First-principles data

monoclinic ZrO₂ in P2₁/c, no. 14, complex of a Nb-for-Zr substitution and a Si-for-Zr substitution (Nb_Zr–Si_Zr) by PBE0 (remark: some electrons of Nb_Zr–Si_Zr(-2) may be the host's own) → binding energy (positive if they attract) (Nb_Zr(-1) + Si_Zr(-1) → Nb_Zr–Si_Zr(-2)) 0.02 eV
Si, complex of a S substitutional and a Si vacancy (S_Si–Vac_Si) by hybrid DFT (HSE06) (remark: the host may rearrange around v_Si(-2)) → binding energy (positive if they attract) (Fermi level at the conduction band's bottom) 2.43 eV
α-Al2O3 in R-3c, F on O's site next to La on Al's site by PBE0 → binding energy (positive if they attract) (F_O(+1) + La_Al(+1) → F_O–La_Al(+2)) 0.15 eV, binding energy (positive if they attract) (F_O(+1) + La_Al(0) → F_O–La_Al(+1)) 0.43 eV, binding energy (positive if they attract) (F_O(-1) + La_Al(0) → F_O–La_Al(-1)) 1.56 eV
baddeleyite-type HfO₂, complex of a Ba-for-Hf substitution and a Ti-for-Hf substitution (Ba_Hf–Ti_Hf) by hybrid DFT (HSE06) (remark: the host may rearrange around Ba_Hf–Ti_Hf(0); the host may rearrange around Ba_Hf(0)) → binding energy (positive if they attract) (between neutral defects) 1.06 eV
ordered Hf₀.₅Zr₀.₅O₂ in Pc, no. 7, complex of an Al-for-Zr substitution and a Ti-for-Hf substitution (Al_Zr–Ti_Hf), compositionally ordered alloy by hybrid DFT (HSE06) (remark: the host may rearrange around Al_Zr–Ti_Hf(+1)) → binding energy (positive if they attract) (Al_Zr(0) + Ti_Hf(+1) → Al_Zr–Ti_Hf(+1)) 0.22 eV